Simulation summary

When SnCd4Se5 (I-4) is calculated with r²SCAN+SOC, the heat of formation is -0.61 eV atom⁻¹. When brucite (Mg(OH)2) is calculated with MS2, the heat of formation is -1.75 eV atom⁻¹. In experiments on it, the formation enthalpy is -924.66 kJ/mol, or -1.9167 eV/atom (brucite, 298.15 K). When Ta2Ti2GeSi (P4mm) is calculated with LAK, the heat of formation is -0.48 eV atom⁻¹. When CuSe2O5 (Pbcn) is calculated with r2SCAN, the heat of formation is -0.74 eV atom⁻¹. When Be4Si2PN7 (C2) is calculated with r2SCAN, the heat of formation is -1.30 eV atom⁻¹. We ran r²SCAN+U+rVV10 on RbMnSn2Cl8 (P-1) and found that its heat of formation is -1.38 eV atom⁻¹. We ran r2SCAN on Sc5In3 (P63/mcm, No. 193) and found that its heat of formation is -0.46 eV atom⁻¹. We ran r2SCAN on Ba3SnTa2O9 (P-3m1, No. 164) and found that its heat of formation is -2.94 eV atom⁻¹. We ran r²SCAN+D3(BJ) on Hf3Zr3S2Se10 (Cm) and found that its heat of formation is -1.62 eV atom⁻¹. We ran HSE06 on K2Ti12O25 (P1, No. 1) and found that its heat of formation is -3.12 eV atom⁻¹. When Zr2AgZn (P4mm, No. 99) is calculated with r2SCAN, the heat of formation is -0.13 eV atom⁻¹. We ran r2SCAN on HgZnF6 (P-1) and found that its heat of formation is -1.57 eV atom⁻¹.